AgHf(BO3)2 (space group C2/c, no. 15) by r²SCAN → me* 5.80 m_e